DFT results

Crystal  Space group  Case  Theory  Remark  Energy of the lowest-lying plasmon mode for the most conducting or the mean polarization [eV]
α-Al3Y  -  wavelength: 633, thickness: 10  r²SCAN, for the best-conducting or the mean polarisation  above a zero of ε1 at 1.27 eV that is too damped to count  14.55
Ir3ScB2  P6/mmm  wavelength: 633, thickness: 10  PBEsol, for the best-conducting or the mean polarisation  above a zero of ε1 at 0.70 eV that is too damped to count  10.62